DFT results

Compound	Symmetry	Method	Result
ordered Li2Ba0.5Sr0.5Te2	P2/m, #10	HSEsol	unit cell volume 291.7 Å³; number of atoms in the cell 10
CeTeCl	P4/nmm, #129	DFT (PBEsol)	unit cell volume 157.9 Å³; number of atoms in the cell 6; volume per atom 26.32 Å³
ordered Al0.5In0.5N	Cmmm, #65	PET-OMat-S (machine-learned potential)	unit cell volume (32 atoms) 345.8 Å³; volume per atom 10.81 Å³
RbN2	I4/mmm, #139	DFT (PBEsol)	unit cell volume 125.4 Å³; number of formula units Z 2
MgCdZn2S4	P3m1	DFT (PBEsol)	unit cell volume (8 atoms) 171.1 Å³
TiCo4Cu	F-43m, #216	DFT (PBEsol)	unit cell volume 275.2 Å³; number of atoms in the cell 24
TiTaGe	P4/nmm, #129	r2SCAN meta-GGA	unit cell volume 96.80 Å³; number of formula units Z 2
W2Pd2AgAu	Imma	DFT (PBEsol)	unit cell volume 373.6 Å³; number of formula units Z 4; volume per atom 15.57 Å³